Computed values

tavorite LiCo(SO4)F, at 300 K
functional: r²SCAN+U
frequency at 50% cumulative lattice thermal conductivity: 59 1/cm
frequency at 90% cumulative lattice thermal conductivity: 180 1/cm

trigonal AgNiFeF6 in P-31c
functional: r²SCAN+U
maximum phonon wavenumber: 526 1/cm
highest zone-centre LO frequency: 526 1/cm
mean vibrational frequency: 260 1/cm
ΘD from the first moment of the phonon DOS: 499 K
width of the largest phonon bandgap: 30 1/cm
zero-point energy (ZPE): 48.3 meV atom⁻¹